Simulation summary

[r2SCAN] MgCu2In in P4/mmm: in-plane ρλ product = 10.95 10⁻¹⁶ Ω m², ρ_0λ along c = 8.865 10⁻¹⁶ Ω m²
[PBEsol] Y2NiZn in P4/mmm: in-plane ρλ product = 12.38 10⁻¹⁶ Ω m², ρ_0λ along c = 16.58 10⁻¹⁶ Ω m², Poisson's ratio (Hill) = 0.302, v_L (polycrystal) = 4.517 km s⁻¹, aggregate shear-wave velocity V_S = 2.406 km s⁻¹, Debye temperature from elastic constants = 294.2 K
[r2SCAN] Lu2N in R-3m: in-plane ρλ product = 10.60 10⁻¹⁶ Ω m², ρ_0λ along c = 33.62 10⁻¹⁶ Ω m²
[PBEsol] Mg3CdCu2 in P4/mmm: in-plane ρλ product = 9.171 10⁻¹⁶ Ω m², ρ_0λ along c = 8.994 10⁻¹⁶ Ω m², Poisson's ratio (Hill) = 0.307
[PBEsol] white tin (Sn): in-plane ρλ product = 7.875 10⁻¹⁶ Ω m², ρ_0λ along c = 9.267 10⁻¹⁶ Ω m²
[PBEsol] Rh3Pt in I4/mmm: in-plane ρλ product = 3.394 10⁻¹⁶ Ω m², ρ_0λ along c = 3.841 10⁻¹⁶ Ω m²
[PBEsol] YRh3Sn2 in P6mm: in-plane ρλ product = 37.62 10⁻¹⁶ Ω m², ρ_0λ along c = 10.08 10⁻¹⁶ Ω m², Poisson's ratio (Hill) = 0.275, v_L (polycrystal) = 5.039 km s⁻¹, aggregate shear-wave velocity V_S = 2.807 km s⁻¹, Debye temperature from elastic constants = 346.9 K
[PBEsol] Mg2LaPt2 in I4/mmm: in-plane ρλ product = 16.58 10⁻¹⁶ Ω m², ρ_0λ along c = 11.57 10⁻¹⁶ Ω m², Poisson's ratio (Hill) = 0.388, v_L (polycrystal) = 3.629 km s⁻¹, aggregate shear-wave velocity V_S = 1.553 km s⁻¹, Debye temperature from elastic constants = 190.4 K
[r2SCAN] TiSn2 in I4/mmm: in-plane ρλ product = 9.099 10⁻¹⁶ Ω m², ρ_0λ along c = 9.751 10⁻¹⁶ Ω m²
[PBEsol] YRu2Ga3 in P6/mmm: in-plane ρλ product = 13.53 10⁻¹⁶ Ω m², ρ_0λ along c = 9.377 10⁻¹⁶ Ω m², Poisson's ratio (Hill) = 0.321, v_L (polycrystal) = 5.174 km s⁻¹, aggregate shear-wave velocity V_S = 2.655 km s⁻¹, Debye temperature from elastic constants = 346.6 K